DFT results

Compound & Space group & Theory & Result \\
\hline
Y$_3$HfSb$_4$ & P2/c & r²SCAN+rVV10 & resistivity times mean free path along worst axis 28.6 ×10⁻¹⁶ Ω m² \\
Ag$_6$Zn$_3$Al & P2$_1$/m & r2SCAN & resistivity times mean free path along worst axis 15.5 ×10⁻¹⁶ Ω m² \\
NiAu6Zn12 & R-3m & r2SCAN & resistivity times mean free path along worst axis 17.1 ×10⁻¹⁶ Ω m² \\
Ni$_3$Pt$_2$ & P2$_1$/m & r2SCAN & resistivity times mean free path along worst axis 11.8 ×10⁻¹⁶ Ω m²; spin polarisation of current 30 % \\
V$_4$C$_2$SbAs & P-6m2 & r2SCAN & resistivity times mean free path along worst axis 40.8 ×10⁻¹⁶ Ω m² \\
Mg$_3$RuAg$_2$In$_3$ & P-62m & r2SCAN & resistivity times mean free path along worst axis 22.2 ×10⁻¹⁶ Ω m² \\
Y3As2S & Immm & r2SCAN & resistivity times mean free path along worst axis 25.6 ×10⁻¹⁶ Ω m² \\
Y$_3$Rh$_7$P$_2$ & Cmmm & r2SCAN & resistivity times mean free path along worst axis 26.5 ×10⁻¹⁶ Ω m² \\
La$_3$Pt$_2$Cu$_4$ & C2/m & r2SCAN & resistivity times mean free path along worst axis 19.2 ×10⁻¹⁶ Ω m² \\
Fe4Pt5Ag & P4/mmm & r2SCAN & resistivity times mean free path along worst axis 17.3 ×10⁻¹⁶ Ω m²; spin polarisation of current 41 % \\
ZrTiMoRh & P4mm & r2SCAN & resistivity times mean free path along worst axis 13.4 ×10⁻¹⁶ Ω m² \\
CaNiZn & C2/m & r2SCAN & resistivity times mean free path along worst axis 28.6 ×10⁻¹⁶ Ω m² \\
Mg2RuZn6 & C2/m & r2SCAN & resistivity times mean free path along worst axis 28.7 ×10⁻¹⁶ Ω m² \\
RhIr$_2$Si$_2$ & P-3m1 & r2SCAN & resistivity times mean free path along worst axis 17.2 ×10⁻¹⁶ Ω m² \\
W$_4$Ir$_5$Ga & P4/mmm & r2SCAN & resistivity times mean free path along worst axis 18.0 ×10⁻¹⁶ Ω m² \\
La6ScAg5 & Cmmm & r2SCAN & resistivity times mean free path along worst axis 28.7 ×10⁻¹⁶ Ω m² \\
Sc$_2$VC$_2$ & C2/c & r2SCAN & resistivity times mean free path along worst axis 28.2 ×10⁻¹⁶ Ω m² \\
HfCrGe & Pnma & r2SCAN & resistivity times mean free path along worst axis 64.3 ×10⁻¹⁶ Ω m² \\
NbPt3 & P21/m & r2SCAN & resistivity times mean free path along worst axis 39.2 ×10⁻¹⁶ Ω m² \\
YSc$_2$S$_4$ & Cmcm & r2SCAN & resistivity times mean free path along worst axis 70.7 ×10⁻¹⁶ Ω m² \\
SrCa$_2$Rh & Cmcm & r2SCAN & resistivity times mean free path along worst axis 27.2 ×10⁻¹⁶ Ω m² \\
HfTiCAs & P-6m2 & r2SCAN & resistivity times mean free path along worst axis 22.7 ×10⁻¹⁶ Ω m² \\
AgCu2SnF8 & C2/m & r²SCAN+U & resistivity times mean free path along worst axis 188 ×10⁻¹⁶ Ω m²; spin polarisation of current -100 % \\
NiPtIn$_4$ & P4/mmm & r2SCAN & resistivity times mean free path along worst axis 11.5 ×10⁻¹⁶ Ω m² \\
Ag$_2$AuV$_3$S$_6$ & P-62m & r2SCAN & resistivity times mean free path along worst axis 768 ×10⁻¹⁶ Ω m² \\
Ti5Nb5As6 & Amm2 & r2SCAN & resistivity times mean free path along worst axis 36.2 ×10⁻¹⁶ Ω m² \\
P$_2$Te & C2/m & r²SCAN+rVV10 & resistivity times mean free path along worst axis 66.7 ×10⁻¹⁶ Ω m² \\
PdAu4Zn3 & I4/mmm & r2SCAN & resistivity times mean free path along worst axis 16.1 ×10⁻¹⁶ Ω m² \\
Sr$_8$Ca & I4/mmm & r2SCAN & resistivity times mean free path along worst axis 29.9 ×10⁻¹⁶ Ω m²; spin polarisation of current 13 % \\
BaCuZn$_4$ & C2/m & r2SCAN & resistivity times mean free path along worst axis 47.5 ×10⁻¹⁶ Ω m² \\
Tl$_2$PdSe$_2$ & Pbam & r²SCAN+rVV10 & resistivity times mean free path along worst axis 433 ×10⁻¹⁶ Ω m² \\
La$_2$FeCuN & P4/mmm & r2SCAN & resistivity times mean free path along worst axis 20.9 ×10⁻¹⁶ Ω m² \\